formula & symmetry & theory & mean distance from the Cs site to its 6 nearest neighbours [Å] \\
\hline
CsAsH4 & C2 & PBEsol & 2.962 \\